We ran r2SCAN+U on CsEuFeO3 (space group Cmcm, orthorhombic) and found that its Curie temp. is 95 K, its magnetic transition temperature (MFA) is 363 K and its Weiss temperature is -514 K.
When Nb5CrRu4 (space group P4/mmm, tetragonal) is calculated with r²SCAN (remark: metallic, and in good metals electrons carry most of the heat), the Pugh's ratio B/G is 2.92, the P-wave velocity V_P is 5.89 km/s, the transverse wave speed c_T is 2.86 km/s, the mean acoustic wave velocity is 3.21 km/s, the T_Debye is 382 K and the minimum lattice thermal conductivity κ_min is 1.0 W/m-K.
When Sr5Si3 (space group I4/mcm, tetragonal) is calculated with r2SCAN with spin–orbit coupling (remark: The undoped crystal's own electrons and holes change the coefficient by 10 μV/K or more up to 10²¹ per cm³ at 300 K, up to 10²¹ at 600 K and up to 10²¹ at 900 K, and the second set's often at heavier doping and lower temperature too. Those values hang on the overlap, and on giving electrons and holes the same relaxation time. r2SCAN can close a real gap. HSE06 gives these bands no gap), the electrical conductivity per relaxation time σ/τ of the undoped material at 300 K is 40 ×10¹⁸ per Ω m s, the electrical conductivity per relaxation time σ/τ of the undoped material at 600 K is 41 ×10¹⁸ per Ω m s and the electrical conductivity per relaxation time σ/τ of the undoped material at 900 K is 42 ×10¹⁸ per Ω m s.
When RbHgInBr4 (space group C2/m, monoclinic) is calculated with r2SCAN+rVV10, the mean atomic volume is 37 Å³/atom.
We ran r2SCAN with HSE06 band edges on Li incorporated on the Zn sublattice in Sr3ZnPdO6 (space group R-3c, rhombohedral) (in the growth that favours it most) (remark: further charges may be stable) and found that its formation energy at the VBM for charge state +1 is 0.95 eV, its formation energy at the VBM for charge state 0 is 0.90 eV and its formation energy at the VBM for charge state -1 is 1.62 eV.
We ran HSE on Sb on the Al site in Ga4AlSb5 (space group R3m, rhombohedral) (remark: further charges may be stable) and found that its (2+/1+) defect level above the top of the valence band is 0.35 eV, its (2+/1+) defect level below the bottom of the conduction band is 0.62 eV, its (1+/0) defect level above the top of the valence band is 0.90 eV and its donor ionization energy (1+/0) is 0.06 eV.
When AgRh(PO4)2 (space group P-1, triclinic) is calculated with r²SCAN, the magnetic moment per atom is 0.2 μB per atom.
We ran r2SCAN+rVV10 on C7H7BrSe (space group Pna21, orthorhombic) and found that its hole effective mass along [010] is 3.4 m0, its hole effective mass along the a axis is 10 m0 and its m_h* (∥ c) is 11 m0.
When Ce2AuP2O (space group P-1, triclinic) is calculated with HSE, the computed E_g^dir is 0.63 eV.
When CsPrZnTe3 (space group Cmcm, orthorhombic) is calculated with r2SCAN+rVV10, the Zn NQCC (absolute value) is 9.19 MHz and the highest Zn NQR frequency is 2.66 MHz.
We ran r²SCAN on γ-disodium tetrafluoroberyllate and found that its B_0 is 43 GPa.
When a missing Ca atom in cubic antiperovskite Ca3GeO (space group Pm-3m, cubic) (in the growth that favours it most) is calculated with r2SCAN with HSE06 band edges, the formation energy at the VBM for charge state 0 is 0.63 eV, the formation energy at the VBM for charge state -1 is 0.64 eV and the formation energy at the VBM for charge state -2 is 0.65 eV.
When holes in the valence band of BiIrTe (space group P213, cubic) is calculated with HSE06 with spin–orbit coupling, the maximum power factor divided by relaxation time at 300 K with a Seebeck coefficient magnitude of at least 100 μV/K is 14 ×10¹⁰ W/(m K² s).
When C13H13BrN2O5 (space group P21, monoclinic) is calculated with r2SCAN+rVV10, the formation energy is -0.2 eV atom⁻¹.
When HgZnSSe (space group P63mc, hexagonal) is calculated with GGA-PBEsol, the computed E_g (direct) is 0.196 eV.
When Mg3CdTe4 (space group P-4m2, tetragonal) is calculated with r2SCAN+rVV10, the modulus of rigidity (G) is 13.2 GPa, the E-modulus is 35.7 GPa, the Poisson's ratio (μ) is 0.35, the theoretical density is 4.29 g/cm3, the bulk modulus of elasticity is 39.5 GPa and the universal anisotropy factor A_U is 0.99.